formula  space group  method  electronic heat capacity coefficient γ [mJ/(mol K²)]
tetragonal Cu$_{3}$AlS$_{4}$  I$\bar{4}$2m  PBEsol+DMFT  15.784
hexagonal BaRh$_{3}$Zn$_{2}$  P6/mmm  PBEsol+DMFT  11.994